First-principles data

We ran r2SCAN+rVV10 on Zn3PI3 [Pm, No. 6] and found that its energy above hull is 0.0 meV/atom, its cohesive energy is 2.39 eV/atom, its density is 4.93 g/cm³ and its formation energy with spin-orbit coupling is -0.525 eV/atom. Experimentally, Zn3PI3 (disordered defect zincblende, F-43m) has a density of 4.87 g/cm³. When Ra2AtBrF2 [P4mm] is calculated with r2SCAN+rVV10, the energy above hull is 17 meV/atom, the density is 7.16 g/cm³ and the formation energy with spin-orbit coupling is -3.158 eV/atom. We ran r2SCAN meta-GGA on Li3Tb2YSe6 [C2/m] (remark: 4f levels left out) and found that its energy above hull is 0.0 meV/atom and its density is 5.35 g/cm³. When WTe3SeBr [P-1, No. 2] is calculated with r2SCAN+rVV10, the energy above hull is 35 meV/atom, the cohesive energy is 3.61 eV/atom, the density is 6.84 g/cm³ and the formation energy with spin-orbit coupling is -0.239 eV/atom. We ran r2SCAN meta-GGA on AuCs3Si4 [Pmmn, No. 59] and found that its energy above hull is 0.0 meV/atom, its cohesive energy is 3.25 eV/atom, its density is 4.14 g/cm³ and its formation energy with spin-orbit coupling is -0.240 eV/atom. When Ba2VCl6 [P21/c] is calculated with r2SCAN+U+rVV10, the energy above hull is 3 meV/atom and the density is 3.66 g/cm³. When Tc6Cs4S13 [C2/c, No. 15] is calculated with r2SCAN+rVV10, the energy above hull is 0.0 meV/atom, the cohesive energy is 4.60 eV/atom and the density is 4.48 g/cm³. We ran r2SCAN meta-GGA on Ta3RuRb2O12 [R-3m, No. 166] and found that its energy above hull is 45 meV/atom, its cohesive energy is 6.03 eV/atom, its density is 5.99 g/cm³ and its formation energy with spin-orbit coupling is -2.378 eV/atom. When TaOI2Br [C2/m, No. 12] is calculated with r2SCAN+rVV10, the energy above hull is 7 meV/atom, the cohesive energy is 4.50 eV/atom, the density is 6.04 g/cm³ and the formation energy with spin-orbit coupling is -1.380 eV/atom. We ran r2SCAN+rVV10 on C8H6ClNO [P2_1/c, No. 14] and found that its energy above hull is 254 meV/atom, its cohesive energy is 5.16 eV/atom and its density is 1.58 g/cm³. When Sr2Cs2SbP [P4mm, No. 99] is calculated with r2SCAN+rVV10, the energy above hull is 20 meV/atom, the cohesive energy is 2.92 eV/atom, the density is 3.86 g/cm³ and the formation energy with spin-orbit coupling is -0.954 eV/atom. We ran r2SCAN+rVV10 on USr2Cs3S6 [C2/m, No. 12] and found that its energy above hull is 0.0 meV/atom, its cohesive energy is 4.50 eV/atom, its density is 4.45 g/cm³ and its formation energy with spin-orbit coupling is -1.947 eV/atom.